Task: estimate the r²SCAN result for MgInF6 in Fm-3m.
Answer: bulk modulus 73 GPa

Q: What does r²SCAN give for Mg5In5Ga2 in C2/m?
A: The bulk modulus is 49 GPa.

Q: What does r²SCAN give for BiIn2O3F3 in P-1?
A: The bulk modulus is 110 GPa.

Task: estimate the SG4 result for Mg5S4Se in I4/mmm.
Answer: bulk modulus 77 GPa

Q: What does r²SCAN give for MnPdAuIn in F-43m?
A: The bulk modulus is 127 GPa.

Q: What does HSE06+D3(BJ) give for Ag2TeF6 in R-3?
A: The bulk modulus is 25 GPa.

Q: What does PET-OMAD-S (machine-learned potential) give for V2MoAl in P4_2/mmc?
A: The bulk modulus is 177 GPa.

Q: What does r²SCAN give for Sc2SeS2 in Immm?
A: The bulk modulus is 61 GPa.

Q: What does r2SCAN+rVV10 give for C9H9N3O2 in P-1?
A: The bulk modulus is 15 GPa.

Q: What does MACE-MPA-0 (machine-learned potential) give for Y3AlO in Pm-3m?
A: The bulk modulus is 74 GPa.

Q: What does r²SCAN give for SrCaB5O9Cl·H2O in P1?
A: The bulk modulus is 85 GPa.

Q: What does r2SCAN+rVV10 give for C13H12N2O3 in P-1?
A: The bulk modulus is 14 GPa.

Task: estimate the r²SCAN result for YMg4Ga2 in P4_2/mnm.
Answer: bulk modulus 54 GPa

Task: estimate the r2SCAN+rVV10 result for MnNbS4 in C2/m.
Answer: bulk modulus 37 GPa

Task: estimate the GGA-PBEsol result for YAuOS in Cmme.
Answer: bulk modulus 97 GPa

Q: What does r²SCAN give for ErPt in Pnma?
A: The bulk modulus is 118 GPa.

Task: estimate the r2SCAN+rVV10 result for MnTaS4 in Pmn21.
Answer: bulk modulus 40 GPa

Task: estimate the DFT-LDA result for VCoSi in F-43m.
Answer: bulk modulus 222 GPa

Task: estimate the r²SCAN result for Li2Si in R-3m.
Answer: bulk modulus 34 GPa

Q: What does r²SCAN give for Sc3Sn in P6_3/mmc?
A: The bulk modulus is 72 GPa.

Task: estimate the rVV10 result for blythite (Mn5Si3O12).
Answer: bulk modulus 141 GPa
In experiments on it, the bulk modulus is 151.6 GPa (garnet (blythite), isothermal, high-pressure X-ray diffraction).

Task: estimate the r²SCAN result for B2 MnRh.
Answer: bulk modulus 174 GPa

Q: What does GGA-PBEsol give for Na2ScSbSe4 in P2/m?
A: The bulk modulus is 43 GPa.